DFT results

- HfNb3P6O24 (R3, rhombohedral): DFT-r2SCAN net magnetic moment μ 0.0 μ_B/atom
- Pd4Mo3 (R-3, rhombohedral): DFT-r2SCAN net magnetic moment μ 0.0 μ_B/atom
- ordered Ba0.75Sr2.25BiI1.5Br1.5 (C2, monoclinic): DFT-HSE06 net magnetic moment μ 0.0 μ_B/atom
- Mn13Cu11O32 (C2/m, monoclinic): r2SCAN+U net magnetic moment μ 0.7 μ_B/atom
- CoYbEu2C4 (C2/m, monoclinic): DFT-r2SCAN net magnetic moment μ 0.0 μ_B/atom
- AlFe5Nb2B2 (P4/mbm, tetragonal): DFT-r2SCAN net magnetic moment μ 0.1 μ_B/atom
- AsON (Pmn2_1, orthorhombic): r2SCAN+rVV10 net magnetic moment μ 0.0 μ_B/atom
- BeSi6C6 (P-3m1, trigonal): DFT-HSE06 net magnetic moment μ 0.0 μ_B/atom
- ReTi2 (P-3m1, trigonal): DFT-r2SCAN net magnetic moment μ 0.0 μ_B/atom
- GaCrNbO6 (P42nm): r2SCAN+U net magnetic moment μ 0.2 μ_B/atom
- C40 VSi2: DFT-PBEsol net magnetic moment μ 0.0 μ_B/atom
- BaSi2O5 (C2/c, monoclinic): r2SCAN0 net magnetic moment μ 0.0 μ_B/atom
- Au2Os2NbTi2 (I4/mmm, tetragonal): DFT-r2SCAN net magnetic moment μ 0.0 μ_B/atom
- InVF3 (Pm-3m, cubic), -2% isotropic strain within the (111) plane: PBE0 net magnetic moment μ 0.0 μ_B/atom
- Li2GeF6 (P321, trigonal): r2SCAN+rVV10 net magnetic moment μ 0.0 μ_B/atom
- Mo2NaO4 (P-1, triclinic): DFT-HSE06 net magnetic moment μ 0.0 μ_B/atom